monoclinic Ba$_{2}$Sr$_{2}$CaO$_{5}$ (Cm) / rigid-ion Morse (force field) / volume of the conventional unit cell 355.9 Å³ / number of formula units Z 2 / volume per atom 17.79 Å³
tetragonal NbAg$_{5}$Zn$_{4}$ (P4/mmm) / DFT (PBEsol) / unit cell volume 155.1 Å³ / number of atoms in the cell 10